Calculated properties

When CrF3 in R-3c is calculated with r2SCAN, the unit cell volume (hexagonal axes, Z = 6) is 280.8 Å³.
We ran PBE on hexagonal intermetallic WCu$_{5}$ in P6$_{3}$22, #182 and found that its unit cell volume is 152.1 Å³ and its number of formula units Z is 2.
We ran r2SCAN on monoclinic lanthanum gadolinium aluminum oxide (LaGd$_{5}$Al$_{6}$O$_{18}$) in P2$_{1}$/m, #11 and found that its unit cell volume is 627.6 Å³ and its number of atoms in the cell is 60.
We ran r2SCAN on Cs2SiF6 in Fm-3m and found that its unit cell volume (36 atoms) is 701.3 Å³.